Simulation summary

Cu2ZnIn2S5 (Cm, no. 8); r²SCAN; electron–LO-phonon coupling constant α_e: 0.225; electron-polaron binding energy E_b: 7.9 meV; polaron-renormalized electron effective mass: 0.11 m₀; hole Fröhlich coupling constant: 0.716; polaron binding energy for holes: 25 meV; polaronic hole mass: 0.93 m₀
Nb2O2(Se2O5)(SeO3)2 (Pc, no. 7); r²SCAN; electron–LO-phonon coupling constant α_e: 3.51; electron-polaron binding energy E_b: 270 meV; hole Fröhlich coupling constant: 5.02; polaron binding energy for holes: 396 meV; averaged LO-phonon energy E_LO: 73 meV
La3YO6 (R-3); r²SCAN; electron–LO-phonon coupling constant α_e: 2.15; electron-polaron binding energy E_b: 147 meV; polaron-renormalized electron effective mass: 0.93 m₀; averaged LO-phonon energy E_LO: 66 meV
Ca(SCN)2·4H2O (P3221); r²SCAN+rVV10 and r²SCAN; electron–LO-phonon coupling constant α_e: 3.64; electron-polaron binding energy E_b: 150 meV; polaron-renormalized electron effective mass: 1.8 m₀; averaged LO-phonon energy E_LO: 39 meV
ZnAl2GeN4 (I-42m, no. 121); r²SCAN; electron–LO-phonon coupling constant α_e: 0.580; electron-polaron binding energy E_b: 58 meV; polaron-renormalized electron effective mass: 0.31 m₀; hole Fröhlich coupling constant: 1.29; polaron binding energy for holes: 129 meV
Ge4SiS6 (Cc); r²SCAN+rVV10 and r²SCAN; electron–LO-phonon coupling constant α_e: 1.35; electron-polaron binding energy E_b: 40 meV; polaron-renormalized electron effective mass: 1.2 m₀; hole Fröhlich coupling constant: 1.49; polaron binding energy for holes: 45 meV; polaronic hole mass: 1.6 m₀
CuBeGaSe3 (Cm, no. 8); r²SCAN; electron–LO-phonon coupling constant α_e: 0.235; electron-polaron binding energy E_b: 9.0 meV; polaron-renormalized electron effective mass: 0.17 m₀; hole Fröhlich coupling constant: 0.657; polaron binding energy for holes: 26 meV; averaged LO-phonon energy E_LO: 38 meV
normal spinel Mg2SnO4 (Fd-3m); r²SCAN; electron–LO-phonon coupling constant α_e: 1.36; electron-polaron binding energy E_b: 103 meV; polaron-renormalized electron effective mass: 0.40 m₀; hole Fröhlich coupling constant: 3.76; polaron binding energy for holes: 293 meV; polaronic hole mass: 7.2 m₀
Bi4Se3S3 (Pmc21); r²SCAN+rVV10 and r²SCAN; electron–LO-phonon coupling constant α_e: 1.14; electron-polaron binding energy E_b: 26 meV; hole Fröhlich coupling constant: 1.28; polaron binding energy for holes: 28 meV; polaronic hole mass: 0.92 m₀; averaged LO-phonon energy E_LO: 22 meV
Ba2MgSe3 (Pnma, no. 62); r²SCAN+rVV10 and r²SCAN; electron–LO-phonon coupling constant α_e: 1.84; electron-polaron binding energy E_b: 43 meV; polaron-renormalized electron effective mass: 0.65 m₀; hole Fröhlich coupling constant: 2.60; polaron binding energy for holes: 63 meV; polaronic hole mass: 1.7 m₀
K4SnSb2F14 (P-1); r²SCAN; electron–LO-phonon coupling constant α_e: 8.88; hole Fröhlich coupling constant: 22.3; averaged LO-phonon energy E_LO: 35 meV
cotunnite-type CaH2 (Pnma); r²SCAN; electron–LO-phonon coupling constant α_e: 1.56; electron-polaron binding energy E_b: 203 meV; polaron-renormalized electron effective mass: 1.2 m₀; averaged LO-phonon energy E_LO: 127 meV